First-principles data

r2SCAN+rVV10 gives monoclinic Cd4GeSe6 (Cc) a valence-band separation E_v1 − E_v2 of 0.00 eV.
DFT (r2SCAN) gives Y2PO (Pmmn) a mean Bader effective charge Q_B of Y of 1.82 e, a mean Bader effective charge Q_B of P of -2.17 e and a mean Bader effective charge Q_B of O of -1.46 e.